DFT results

## RbNaPb₂Sb₂ in Cm, No. 8
DFT-PBEsol results
unit-cell volume: 428.1 Å³
number of formula units Z: 2

## Lu$_2$MgB$_6$ in P6/mmm, #191
r2SCAN+SOC results
unit-cell volume: 95.73 Å³
number of atoms in the cell: 9

## Ti2SnSi3C6 in P1
DFT-HSE06 results
unit-cell volume: 148.2 Å³
number of formula units Z: 1

## CdBaF$_4$ in P4/mmm, #123
PET-OMAD-S (machine-learned potential) results
unit-cell volume (Z = 1): 96.12 Å³

## VW$_3$Se$_3$Te$_5$ in P3m1, #156
rev-vdW-DF2 results
unit-cell volume: 281.8 Å³
number of formula units Z: 1

## La2ScGaO6 in P4/mmm
MACE-MPA-0 (machine-learned potential) results
unit-cell volume (Z = 1): 127.3 Å³

## PbHgSTe in R3m, #160
DFT-PBE results
unit-cell volume (hexagonal axes, 12 atoms): 412.4 Å³
volume per atom: 34.37 Å³

## yttrium fluoroselenide in P$\bar{6}$m2, #187
DFT-PBEsol results
unit-cell volume (Z = 1): 53.22 Å³